DFT results

ScZrV2O6 (space group P1) by r2SCAN+U -> magnetic moment 0.00 μB/atom
cubic BaPd3Rh4O12 (space group Im-3) by r2SCAN -> shear modulus 83.9 GPa, Young's modulus 224 GPa, Poisson ratio 0.34, density 8.02 g/cm³, hydrostatic bulk modulus 226 GPa, universal anisotropy index 0.01
MgAl2Te4 (space group I-4) by r2SCAN+rVV10 -> vibrational free energy (50 K) 30 meV/atom, vibrational free energy (100 K) 25 meV/atom, vibrational free energy (200 K) 2 meV/atom, vibrational free energy (298 K) -32 meV/atom, vibrational free energy (600 K) -177 meV/atom, vibrational free energy (1000 K) -429 meV/atom
monoclinic SrCa4Ag2 (space group P21/m) by r2SCAN -> resistivity times mean free path along worst axis 24.5 ×10⁻¹⁶ Ω m²
monoclinic La5Te5S (space group C2/m) by r2SCAN+rVV10 -> nearest neighbours (La–S) 2.99 Å, nearest neighbours (La–Te) 3.14 Å
rhombohedral RhBiS2 (space group R-3m), Cl substituting for S (ClS), substitution level 1/14 by HSE06 -> density of states within about 0.4 eV of the Fermi level 0.139 states/eV per atom
orthorhombic KHSe (space group Ama2) by PET-MAD-S 1.6 (machine-learned potential) (remark: doubtful: it relaxed to a cell whose proportions differ from the given one's by over 8%) -> volume 34.7 Å³/atom
tetragonal NaCaAsO4 (space group I-4) by PET-OMat-S+D3(BJ) (machine-learned potential) -> lowest optical phonon at the zone centre (negative if imaginary) 119.5 cm⁻¹
C12H24CaCl2N6O7 (space group C2) by r2SCAN+rVV10 -> vibrational free energy (50 K) 211 meV/atom, vibrational free energy (100 K) 210 meV/atom, vibrational free energy (200 K) 203 meV/atom, vibrational free energy (298 K) 192 meV/atom, vibrational free energy (600 K) 140 meV/atom, vibrational free energy (1000 K) 34 meV/atom
alpha-quartz SiO2 (space group P3221), As on Si's site next to C on O's site by HSE06 (remark: As_Si–C_O(-3) has rearranged away from the named sites; the host may rearrange around As_Si–C_O(-3); As_Si–C_O(-3) may not be converged; As_Si–C_O can rearrange into a lower defect) -> transition level above valence band (-1/-3) 6.95 eV, transition level below conduction band (-1/-3) 0.83 eV
Ba6SrCa2 (space group Fmmm) by r2SCAN -> magnetisation 0.010 T, spin polarisation at Fermi level 3 %
triclinic Ca7GaTa32O88 (space group P1) by r2SCAN (remark: the magnetic order is undecided) -> magnetic moment 0.01 μB/atom